First-principles data

| formula | symmetry | theory | remark | magnetic moment [μB/formula unit] |
|---|---|---|---|---|
| Ba1 Cl2 O8 | Fddd, orthorhombic | r²SCAN+rVV10 | - | 0.00 |
| Ca7Cu16NiO32 (calcium copper nickel oxide) | P2, monoclinic | HSEsol | the magnetic order is undecided | 2.00 |
| KCaBe3F9 (potassium calcium beryllium fluoride) | P-6c2, hexagonal | r²SCAN0 | - | 0.00 |
| LiCaNp2O8 | C2/m | r2SCAN | - | 1.00 |